{"formula": "NaAgZnF4", "sg": "Imma", "case": "Ag vacancy", "xc": "r²SCAN with HSE06 band edges", "remark": "further charges may be stable", "emission width at 300 K (electron capture at charge 0) [eV]": 0.69}